Computed values

| formula | symmetry | theory | remark | result |
|---|---|---|---|---|
| PtCo2Mo | P4/mmm | RPA@PBEsol | doubtful: it includes the strain energy of another functional's geometry | heat of formation 0.0 eV atom⁻¹ |
| Sn2Au7C | C2/m | r2SCAN | - | heat of formation 0.0 eV atom⁻¹ |
| Zn9Zr2Ca | R-3m | r2SCAN | - | heat of formation -0.3 eV atom⁻¹ |
| Cs2RbMgCl5 | Immm | r2SCAN+rVV10 | - | Cs 5p orbital occupancy per atom 6.0; band center ε_5p − E_VBM of occupied Cs states -6.30 eV; Rb 4p orbital occupancy per atom 6.0; band center ε_4p − E_VBM of occupied Rb states -8.75 eV; Cl 3p orbital occupancy per atom 5.8; band center ε_3p − E_VBM of occupied Cl states -1.00 eV |